Calculated properties

DFT-r2SCAN gives intermetallic Ca2MgIr3 (#194) a magnetization M of 0.08 μB per atom.